r2SCAN run on Tl2BaCr2O8 (R-3m) finished: mean Tl Bader volume = 25.2 Å3, mean Ba Bader volume = 24.0 Å3, mean Cr Bader volume = 7.1 Å3, mean O Bader volume = 15.5 Å3
r2SCAN run on Y3VO6 (#36), temperature: 300 finished: four-phonon contribution to the total scattering rate of heat-carrying phonons at room temperature (BTE, r2SCAN) = 4.7 %, phonon mean free path at which the normalized cumulative κL reaches 0.5 (BTE with r2SCAN, T = 300 K) = 40.0 nm
r2SCAN+U run on AgCu6VMo5O24 (#1) finished: K0 = 67 GPa
PET-OMat-S (machine-learned potential) run on half-Heusler NaZnSb (#216) finished: K0 = 38 GPa
MACE-MPA-0 (machine-learned potential) run on CaRhNiSi2 (I-4m2), (100) surface, 5.9 Å film finished: specific surface energy = 1.27 J m-2
HSE06 run on Ba4B2O6BrCl (#156) (remark: doubtful: it includes the strain energy of another functional's geometry) finished: formation energy = -2.87 eV per atom
r2SCAN+rVV10 with HSE06 band edges run on Ca(110) on LaCrO3(100) (remark: this method failed a lab check: a barrier's change between two metals on one substrate) finished: n-type barrier height = 1.15 eV, p-type barrier height = 3.26 eV
r2SCAN+rVV10 run on CsI7Br12 (#2) finished: energy above hull (E_hull) = 70 meV atom⁻¹, cohesive energy Ec = 1.64 eV per atom, density ρ = 3.96 g/cm³, DFT+SOC formation energy = -0.213 eV per atom